Computed values

The Hf_In-Hf_In associate in bixbyite In2O3 in Ia-3, #206 was studied in DFT-HSE06 (remark: shallow levels aren't counted), where its stable charge state for all Fermi levels in the gap equals 2 e.
An Al_Mg center in MgO was studied in DFT-HSE06 (remark: shallow levels aren't counted), where its stable charge state for all Fermi levels in the gap equals 1 e.
An Al_Ge center in Ge was studied in DFT-HSE06 (remark: shallow levels aren't counted), where its stable charge state for all Fermi levels in the gap equals -1 e.
The Zn_In-S_P associate in InP was studied in DFT-HSE06 (remark: shallow levels aren't counted), where its stable charge state for all Fermi levels in the gap equals 0 e.
The Sn_In-Al_Ga associate in GaInO4Zn in P2/m, #10 (ordered alloy) was studied in DFT-HSE06 (remark: shallow levels aren't counted), where its stable charge state for all Fermi levels in the gap equals 1 e.
A S_N center in GaN was studied in DFT-HSE06 (remark: shallow levels aren't counted), where its stable charge state for all Fermi levels in the gap equals 1 e.
The O_C-B_Si associate in beta-CSi was studied in DFT-HSE06 (remark: shallow levels aren't counted), where its stable charge state for all Fermi levels in the gap equals 1 e.